{"compound": "PdAu8Al2", "space_group": "#12", "method": "r2SCAN", "colour CIELAB (L*)": 84, "colour CIELAB (a*)": 2, "colour CIELAB (b*)": 9, "colour CIELAB (C*)": 9}
{"compound": "CaLaNS", "space_group": "#160", "system": "at 300 K", "method": "r2SCAN", "median free path (heat carriers) [nm]": 23, "median speed (heat carriers) [km/s]": 2.7, "median lifetime (heat carriers) [ps]": 7.7}
{"compound": "Nb2SiTe4", "space_group": "P21/c", "system": "As on Te's site, site 4e at 0.38 0.52 0.62", "method": "r2SCAN+rVV10 with HSE06 band edges", "unpaired electrons (charge 0)": 1, "unpaired electrons (charge -1)": 0.00}
{"compound": "MgZr2As2", "space_group": "#127", "method": "r2SCAN", "nearest neighbours (Mg–As) [Å]": 2.79, "nearest neighbours (Zr–As) [Å]": 2.79}
{"compound": "NASICON-type NaSn2(PO4)3", "space_group": "#167", "system": "Al(Sn)", "method": "r2SCAN with HSE06 band edges", "remark": "further charges may be stable", "zero phonon line (electron capture at charge 0) [eV]": 3.61, "relaxation energy (electron capture at charge 0) [eV]": 1.49, "mean phonon energy (electron capture at charge 0) [meV]": 88, "lower bound on the Huang Rhys factor (electron capture at charge 0)": 16.8, "classical barrier to nonradiative capture (electron capture at charge 0) [eV]": 0.76, "emission peak if radiative (electron capture at charge 0) [eV]": 2.12}
{"compound": "MoPd2Au2", "space_group": "#164", "system": "O(i)⁰, 35-atom cell", "method": "HSE06", "density of states within about 0.4 eV of the Fermi level [states/eV per atom]": 0.519}
{"compound": "KMg2(HPO4)(PO4)·15H2O", "space_group": "#1", "method": "r2SCAN+rVV10", "nearest neighbours (H–O) [Å]": 0.97, "nearest neighbours (P–O) [Å]": 1.52, "nearest neighbours (Mg–O) [Å]": 1.99, "nearest neighbours (K–O) [Å]": 2.65}
{"compound": "MoMnIr6", "space_group": "#123", "method": "r2SCAN", "quadrupole coupling size (Mn) [MHz]": 8.60, "highest NQR line (Mn) [MHz]": 2.58}
{"compound": "MgZrPdAg", "space_group": "#216", "method": "MS-B86bl", "formation energy [eV/atom]": -0.5}
{"compound": "CoAl12", "space_group": "#204", "method": "r2SCAN", "colour CIELAB (L*)": 90, "colour CIELAB (a*)": 1, "colour CIELAB (b*)": 0.00, "colour CIELAB (C*)": 1}
{"compound": "Ni5Ir", "space_group": "#189", "method": "r2SCAN", "permittivity at 633 nm (ε1)": -13, "permittivity at 633 nm (ε2)": 31}
{"compound": "Ag2MnSnS4", "space_group": "#82", "method": "r2SCAN and HSE06", "largest shear thickness coupling k2 [%]": 7.6, "largest clamped film e31f [C/m²]": 0.39, "largest harvesting figure [GPa]": 2.0}